Calculated properties

* HfSiC2 (space group Pm, No. 6): PET-OMAD-S (machine-learned potential) volume of the unit cell (20 atoms) 242.8 Å³
* Fe3SnGe (space group R-3m, No. 166): DFT (PBEsol) unit-cell volume (hexagonal axes, 30 atoms) 432.4 Å³
* Ca3YS4 (space group I4/mmm): DFT (PBEsol) unit cell volume 344.8 Å³, number of atoms in the cell 16
* BeGeSb2 (space group I-42d): r²SCAN+rVV10 unit-cell volume (Z = 4) 402.4 Å³
* Hf6Sb2As (space group P-62m, No. 189): r2SCAN meta-GGA cell volume (Z = 1) 187.7 Å³
* L12 Pt3Ga (space group Pm-3m, No. 221): DFT (PBEsol) volume of the conventional unit cell 58.68 Å³, number of atoms in the cell 4, volume per atom 14.67 Å³
* KIBr (space group I4/mmm, No. 139): r²SCAN+rVV10 unit cell volume (Z = 4) 469.8 Å³
* MoAl3 (space group P6_3/mmc, No. 194): r2SCAN meta-GGA unit cell volume 132.6 Å³, number of formula units Z 2
* Mg2TaN3 (space group P2_1/c, No. 14): r2SCAN meta-GGA unit-cell volume 250.1 Å³, number of formula units Z 4, volume per atom 10.42 Å³
* double perovskite Lu2CoMnO6: PBE+U unit cell volume (20 atoms) 216.2 Å³, volume per atom 10.81 Å³
* tetragonal germanium phosphide: optB88-vdW cell volume V (Z = 2) 76.56 Å³
* Mg2Hg2S3Se (space group C2/m, No. 12): DFT (PBEsol) cell volume V 314.5 Å³, number of atoms in the cell 16
* Ti5SbSe3 (space group Cm, No. 8): r²SCAN+D3 unit cell volume (Z = 2) 336.8 Å³, volume per atom 18.71 Å³
* Ruddlesden-Popper strontium orthotitanate (space group I4/mmm, No. 139): r²SCAN+rVV10 volume of the unit cell (14 atoms) 188.6 Å³
* In2CS (space group P-4m2, No. 115): r2SCAN meta-GGA cell volume 83.02 Å³, number of atoms in the cell 4
* AcWO4 (space group C2/c, No. 15): r²SCAN+U volume of the conventional unit cell 351.1 Å³, number of formula units Z 4, volume per atom 14.63 Å³
* WH (space group P63/mmc): HISS+SOC conventional cell volume 34.57 Å³, number of atoms in the cell 4, volume per atom 8.643 Å³
* Ga5P3Sb2 (space group Imm2): r²SCAN+D3(BJ) unit cell volume 460.3 Å³, number of atoms in the cell 20, volume per atom 23.02 Å³
* MgMnTa2Se6 (space group Imm2, No. 44): r²SCAN+rVV10 volume of the conventional unit cell (Z = 12) 2600 Å³
* Ag16Cu8P8PoS31 (space group P1, No. 1): r2SCAN meta-GGA cell volume (64 atoms) 1290 Å³
* ScTi2FeO6 (space group R3): r2SCAN meta-GGA unit cell volume (hexagonal axes, Z = 3) 320.5 Å³, volume per atom 10.68 Å³
* NaSnS2 (space group R-3m): r²SCAN+rVV10 conventional cell volume (hexagonal axes, 12 atoms) 259.4 Å³, volume per atom 21.62 Å³
* Sc4InGaN6 (space group C2/m, No. 12): r2SCAN meta-GGA volume of the conventional unit cell 270.9 Å³, number of atoms in the cell 24, volume per atom 11.29 Å³
* CdMg3O4 (space group R-3m, No. 166): PET-OMAD-S (machine-learned potential) unit-cell volume (hexagonal axes, 24 atoms) 246.3 Å³